First-principles data

Ta2TiC3 [P-3m1], neutral Ti vacancy, 48-atom cell, from the pure elements
functional: DFT (r2SCAN)
defect formation energy: 7.27 eV